monoclinic wolframite NbScO4, valence-band holes / r2SCAN + SOC / Seebeck coefficient at 900 K (doping 1e+18 per cm³) 879 μV/K / Seebeck coefficient at 900 K (doping 1e+19 per cm³) 680 μV/K / Seebeck coefficient at 900 K (doping 1e+20 per cm³) 482 μV/K / Seebeck coefficient at 900 K (doping 1e+21 per cm³) 285 μV/K